- CsBiSb [C2/m]: r2SCAN+rVV10 total magnetic moment 0.00 μB per formula unit
- hexagonal FeGe [P6/mmm]: r2SCAN+SOC (remark: other calculations of this phase find no net moment) total magnetic moment 2.27 μB per formula unit
- K3BC2N2 [Imm2]: r2SCAN+rVV10 total magnetic moment 0.00 μB per formula unit
- LaFeCo$_2$ [R-3m]: optPBE-vdW (remark: other calculations of this phase find no net moment) total magnetic moment 3.51 μB per formula unit
- PtSiSb2 [P4/mmm]: r2SCAN+rVV10 total magnetic moment 0.00 μB per formula unit
- Fr2NaSbI6 [I4/m]: r2SCAN+rVV10 total magnetic moment 0.00 μB per formula unit
- Ca$_2$Al$_3$Si [P6/mmm]: r2SCAN total magnetic moment 0.00 μB per formula unit
- NbMoCo$_5$Pt [P1]: r2SCAN (remark: another spin order may be lower) total magnetic moment 4.00 μB per formula unit